Simulation summary

1. trigonal HfSi3O8 [P3]: SevenNet-0 (machine-learned potential) volume of the unit cell 227.4 Å³, number of formula units Z 1
2. SrCaRh2Si4 [Amm2]: r2SCAN meta-GGA volume of the unit cell 301.6 Å³, number of formula units Z 2, volume per atom 18.85 Å³
3. Ti2VGe2 [P4/mbm]: r2SCAN meta-GGA volume of the unit cell 154.1 Å³, number of formula units Z 2, volume per atom 15.41 Å³
4. orthorhombic SrCuS2 [Cmcm]: DFT (PBEsol) volume of the unit cell (Z = 4) 356.8 Å³
5. orthorhombic Ac4BiSb3O4 [Pmm2]: r2SCAN+rVV10 volume of the unit cell (12 atoms) 316.1 Å³
6. Mg4WO5 [I4/m]: r2SCAN+U volume of the unit cell 197.0 Å³, number of formula units Z 2
7. fcc metallic rhodium: DFT (PBE) volume of the unit cell (4 atoms) 56.19 Å³
8. monoclinic TiNb5Ni9 [Cm]: r2SCAN meta-GGA volume of the unit cell 398.3 Å³, number of atoms in the cell 30
9. monoclinic V8CrMn [C2/m]: DFT (PBEsol) volume of the unit cell (20 atoms) 247.9 Å³, volume per atom 12.39 Å³
10. orthorhombic BaLa6Al2ThN6 [Amm2]: r2SCAN meta-GGA volume of the unit cell (32 atoms) 673.6 Å³, volume per atom 21.05 Å³
11. tetragonal Y3PSb2 [I4/mmm]: DFT-LDA volume of the unit cell (Z = 2) 307.4 Å³, volume per atom 25.61 Å³
12. β-Nb2N [P-31m]: r2SCAN meta-GGA volume of the unit cell (Z = 3) 121.2 Å³